Calculated properties

At the r²SCAN level, GaFeTb₃S₇ (space group P6₃) shows an elastic stiffness C11 of 111 GPa, an elastic stiffness C12 of 43.6 GPa, an elastic stiffness C13 of 47.1 GPa, an elastic stiffness C33 of 107 GPa and an elastic stiffness C44 of 36.9 GPa.